Simulation summary

NaCuVF7 in C2/c, transition: Néel; HSE06 fit to orders; Néel temperature in the mean-field approximation from a fit to HSE06 energies of magnetic configurations 53 K; HSE06 Weiss constant from a fit to ordered spin states -38 K; spin-wave bandwidth (HSE06, total-energy mapping) 29 meV; magnon velocity from HSE06 energy mapping 3.2 km/s
RuSr$_{3}$LiO$_{6}$ in R$\bar{3}$c, no. 167, transition: Néel; HSE06 fit to orders; Néel temperature in the mean-field approximation from a fit to HSE06 energies of magnetic configurations 59 K; HSE06 Weiss constant from a fit to ordered spin states -56 K; spin-wave bandwidth (HSE06, total-energy mapping) 11 meV; magnon velocity from HSE06 energy mapping 6.7 km/s